{"formula": "Cs2InPu3O12", "sg": "C2/m", "xc": "r2SCAN+U", "mean Bader basin volume (Cs) [Å³]": 40.2, "mean Bader basin volume (In) [Å³]": 11.6, "mean Bader basin volume (Pu) [Å³]": 13.8, "mean Bader basin volume (O) [Å³]": 16.2}
{"formula": "K2ScRuO6", "sg": "Fm-3m", "case": "La substituting for Sc, 1 in 4", "xc": "rev-vdW-DF2", "remark": "doubtful: it includes the strain energy of another functional's geometry", "substitution energy [eV]": 2.4}
{"formula": "monolayer ZrSe3 on Ir(111)", "xc": "r2SCAN+rVV10 with HSE06 band edges", "remark": "the sheet didn't stay whole; this method failed a lab check: a barrier's change between two contacts, against spectra", "electron barrier [eV]": 0.207, "hole barrier [eV]": 1.017}
{"formula": "KAgScCl₆", "sg": "C2, #5", "xc": "r2SCAN+rVV10", "net moment [μB per atom]": 0.0}
{"formula": "Mg₃MnO₄", "sg": "I4/mmm, #139", "xc": "r2SCAN+rVV10", "remark": "not the ground state; doubtful: it includes the strain energy of another functional's geometry", "energy of formation [eV per atom]": -2.7}
{"formula": "Bi₃(Se₂O₅)(SeO₃)₃F", "sg": "P2₁, #4", "xc": "r²SCAN", "mean Bader charge (Bi) [e]": 2.13, "mean Bader charge (Se) [e]": 2.08, "mean Bader charge (O) [e]": -1.15, "mean Bader charge (F) [e]": -0.77}
{"formula": "La₂MnSb₄", "sg": "P4̄m2, #115", "xc": "r²SCAN", "net moment [μB per atom]": 0.7}
{"formula": "ZrPdGeSi", "sg": "Pmn2₁, #31", "xc": "r2SCAN+SOC", "calculated band gap [eV]": 0.0}
{"formula": "CuSc₅S₈", "sg": "F4̄3m, #216", "case": "hole transport", "xc": "r2SCAN with spin–orbit coupling", "remark": "The undoped crystal's own electrons and holes change the coefficient by 10 μV/K or more up to 10¹⁸ per cm³ at 900 K, and the second set's often at heavier doping and lower temperature too. Those values hang on the gap, and on giving electrons and holes the same relaxation time. r2SCAN usually makes a gap too narrow. HSE06 gives these bands a gap of 2.09 eV", "Seebeck coefficient at 600 K (doping 1e+18 per cm³) [μV/K]": 782, "Seebeck coefficient at 600 K (doping 1e+19 per cm³) [μV/K]": 584, "Seebeck coefficient at 600 K (doping 1e+20 per cm³) [μV/K]": 386, "Seebeck coefficient at 600 K (doping 1e+21 per cm³) [μV/K]": 190}
{"formula": "ScFeRuP₂", "sg": "I4̄m2, #119", "xc": "r²SCAN", "permittivity at 633 nm (ε1)": 3.1, "permittivity at 633 nm (ε2)": 14}
{"formula": "Cd₃Se₂S", "sg": "Cc, #9", "case": "antisite sulfur on the cadmium sublattice, crystallographic site 4a located at 0.02, 0.42, 0.01", "xc": "r2SCAN+rVV10 with HSE06 band edges", "unpaired electrons (charge +2)": 0.00, "unpaired electrons (charge +1)": 1, "unpaired electrons (charge 0)": 0.00, "unpaired electrons (charge -1)": 1, "unpaired electrons (charge -2)": 0.00}
{"formula": "6H-Ba₃CoSb₂O₉", "case": "at T = 600 K", "xc": "r2SCAN+U", "median free path (heat carriers) [nm]": 2.0, "median speed (heat carriers) [km/s]": 2.3, "median lifetime (heat carriers) [ps]": 1.1}
{"formula": "NbMo₂Pt", "sg": "Ama2, #40", "xc": "MACE-MPA-0 (machine-learned potential)", "bulk modulus [GPa]": 228}
{"formula": "Au4InBi", "sg": "F-43m", "xc": "r²SCAN", "mean Bader basin volume (Au) [Å³]": 20.1, "mean Bader basin volume (In) [Å³]": 20.7, "mean Bader basin volume (Bi) [Å³]": 24.4}
{"formula": "NH4Cl", "sg": "P-43m", "xc": "MS2", "elastic constant C33 [GPa]": 47.2, "elastic constant C44 [GPa]": 12.4, "elastic constant C66 [GPa]": 12.4}
{"formula": "CdZn4Se4S", "sg": "Imm2", "xc": "r²SCAN", "mean electron mass [electron masses]": 0.14}
{"formula": "RaLa₂H₈", "sg": "Immm, #71", "xc": "r²SCAN", "calculated least direct gap [eV]": 2.58, "calculated band gap with spin-orbit coupling [eV]": 2.01}
{"formula": "Sn9Si2C", "sg": "P3m1", "case": "-2.4% uniaxial strain along [1-100]", "xc": "optB86b-vdW", "density of states within about 0.4 eV of the Fermi level [states/eV per atom]": 0.226}
{"formula": "melt-quenched amorphous ZnO-Ga₂O₃-In₂O₃ (molar ratio 55.1:25.4:19.6)", "xc": "r2SCAN+rVV10", "remark": "a learned potential made the glass; this method failed its lab check; its conductivities tend to be low", "Allen-Feldman thermal conductivity (600 K) [W/(m K)]": 0.864}
{"formula": "SrIrGa(001) slab", "sg": "P4/nmm, #129", "case": "outermost layer Sr, subsurface Ga", "xc": "r²SCAN", "work function [eV]": 2.3}
{"formula": "IrPt", "sg": "R-3m", "xc": "PBEsol", "volume [Å³ per atom]": 15}
{"formula": "Mg6NiSn", "sg": "P42cm", "xc": "r²SCAN", "mean Bader charge (Mg) [e]": 1.21, "mean Bader charge (Ni) [e]": -4.46, "mean Bader charge (Sn) [e]": -2.81}
{"formula": "I4/mmm Bi2O2Te(103) on P63/mmc Li3As(10-10)", "xc": "r2SCAN+rVV10", "work of separation [J/m²]": 0.86, "shortest distance across [Å]": 1.82}
{"formula": "amorphous Ta92Zr8 oxide", "xc": "r2SCAN+rVV10", "remark": "a learned potential made the glass; this method failed its lab check; its conductivities tend to be low", "Allen-Feldman thermal conductivity (100 K) [W/(m K)]": 0.363, "Allen-Feldman thermal conductivity (150 K) [W/(m K)]": 0.489, "Allen-Feldman thermal conductivity (200 K) [W/(m K)]": 0.579, "Allen-Feldman thermal conductivity (250 K) [W/(m K)]": 0.645, "Allen-Feldman thermal conductivity (400 K) [W/(m K)]": 0.759, "Allen-Feldman thermal conductivity (500 K) [W/(m K)]": 0.797}
{"formula": "Ag₃AsSe₄", "sg": "P4̄3m, #215", "xc": "r²SCAN", "remark": "doubtful", "density of states within about 0.2 eV of the Fermi level [states/eV per atom]": 0.353}
{"formula": "BaIrOsO6", "sg": "Imma", "xc": "r²SCAN", "energy of formation [eV per atom]": -1.5}
{"formula": "Sr3Au4Bi4", "sg": "Immm", "xc": "r2SCAN+rVV10", "mean Bader basin volume (Sr) [Å³]": 21.1, "mean Bader basin volume (Au) [Å³]": 31.2, "mean Bader basin volume (Bi) [Å³]": 32.8}
{"formula": "Ag₃Zn₂Al₆", "sg": "R3̄m, #166", "xc": "r²SCAN", "electrons per atom (filled shells, Ag 4d)": 9.8, "band centre from the Fermi level (filled shells, Ag 4d) [eV]": -5.79, "electrons per atom (filled shells, Zn 3d)": 9.9, "band centre from the Fermi level (filled shells, Zn 3d) [eV]": -7.91, "electrons per atom (filled shells, Al 3p)": 2.4, "band centre from the Fermi level (filled shells, Al 3p) [eV]": -4.28}
{"formula": "K₂ReS₄", "sg": "P2₁/m, #11", "xc": "r2SCAN+rVV10", "site moments (Re) [μB]": 0.45}
{"formula": "TmNi₄In(111) slab", "sg": "F4̄3m, #216", "case": "outermost layer In, subsurface Ni and, on the other side, outermost layer 3 Ni, subsurface Tm", "xc": "r²SCAN", "mean surface energy [J/m²]": 1.82, "mean tensile surface stress averaged over directions [N/m]": 1.2}
{"formula": "SrMg5Sb4", "sg": "P-3m1", "xc": "HSE06", "calculated least direct gap [eV]": 1.83, "calculated band gap with spin-orbit coupling [eV]": 0.71, "calculated least direct gap with spin-orbit coupling [eV]": 1.74}
{"formula": "C₆H₁₂Cl₂CuN₄O₄", "sg": "P2₁/c, #14", "xc": "r2SCAN+rVV10", "energy of formation [eV per atom]": -0.6}